Computed values

1. Ti5ReOs4 [R-3m, rhombohedral]: GGA-PBEsol 300 K resistivity of 8-nm-wide square nanowires calculated with spin-orbit interaction 26.9 μΩ-cm